Simulation summary

r2SCAN+rVV10 predicts that a film of 2H-AgAlO2(11-20) on hexagonal AlN(10-10) has a work of separation per unit area of 2.45 J m-2, a d_min (film–substrate) of 1.83 Å and a dipole-induced potential shift at the interface of -0.68 eV.

r2SCAN+rVV10 gives a film of cubic Mg2Sn(111) on orthorhombic PbBi2S4(001) a work of separation per unit area of 0.707 J m-2, a d_min (film–substrate) of 2.46 Å and a dipole-induced potential shift at the interface of -1.33 eV.

r2SCAN+rVV10 gives VB(101) (CrB structure) covered by Cu(001) an interface separation energy of 3.43 J m-2, an adhesion energy Wad (capped at twice the metal's surface energy) of 3.43 J m-2, an equilibrium contact angle of 46 ° and an interfacial distance of 1.41 Å.

r2SCAN+rVV10 predicts that Sc(0001) on Ta2C(0001) (anti-CdI2 structure) has an interface separation energy of 3.95 J m-2, an adhesion energy Wad (capped at twice the metal's surface energy) of 3.00 J m-2, an equilibrium contact angle of 0 ° and an interfacial distance of 2.56 Å.

r2SCAN+rVV10 predicts that a film of cubic ZnS(100) on monoclinic La2Si2O7(011), lattice match 2 has a work of separation per unit area of 1.28 J m-2, a d_min (film–substrate) of 1.97 Å and a dipole-induced potential shift at the interface of 3.23 eV.

r2SCAN+rVV10 predicts that a film of hexagonal ZrNi3(0001) on hexagonal FeSn(0001) has a work of separation per unit area of 3.94 J m-2, a d_min (film–substrate) of 2.55 Å and a contact potential across the interface of -0.07 eV.

r2SCAN+rVV10 predicts that a film of fcc Rh(111) on trigonal Ge2Sb2Te5(0001) (remark: this method failed a lab check: work of separation) has a work of separation per unit area of 1.89 J m-2.

r2SCAN+rVV10 predicts that F-43m BeSe(110) on R-3m B(01-12) has a work of separation per unit area of 1.69 J m-2, a d_min (film–substrate) of 1.80 Å and a dipole-induced potential shift at the interface of -0.46 eV.

r2SCAN+rVV10 gives C2/m Al2O3(100) on F-43m CdSe(110) a work of separation per unit area of 0.23 J m-2, a d_min (film–substrate) of 3.05 Å and a dipole-induced potential shift at the interface of 0.00 eV.

r2SCAN+rVV10 predicts that Pm-3m MgAg(100) on P21/c La2SiO5(100) (remark: this method failed a lab check: work of separation) has a work of separation per unit area of 0.92 J m-2.

r2SCAN+rVV10 predicts that a film of hexagonal TaSi2(10-10) on spinel Mg2GeO4(110) (remark: this method failed a lab check: work of separation) has a work of separation per unit area of 2.42 J m-2.

r2SCAN+rVV10 predicts that a film of cubic BaS(100) on cubic YNiBi(100) has a work of separation per unit area of 1.32 J m-2, a d_min (film–substrate) of 2.46 Å and a dipole-induced potential shift at the interface of -1.79 eV.

r2SCAN+rVV10 gives a film of orthorhombic Cs2Se3(110) on rhombohedral Sb2TeSe2(0001) a work of separation per unit area of 0.24 J m-2 and a d_min (film–substrate) of 3.32 Å.

r2SCAN+rVV10 gives a film of cubic CaF2(110) on orthorhombic BaB2Se6(001) a work of separation per unit area of 0.30 J m-2, a d_min (film–substrate) of 2.77 Å and a dipole-induced potential shift at the interface of -2.41 eV.

r2SCAN+rVV10 gives TiSi2(111) (C54 structure) covered by Pb(111) an interface separation energy of 0.95 J m-2, an adhesion energy Wad (capped at twice the metal's surface energy) of 0.93 J m-2, an equilibrium contact angle of 0 ° and an interfacial distance of 2.27 Å.

r2SCAN+rVV10 predicts that F-43m GaAs(110) on Immm Na2PtO2(001) has a work of separation per unit area of 0.362 J m-2, a d_min (film–substrate) of 3.14 Å and a dipole-induced potential shift at the interface of 1.11 eV.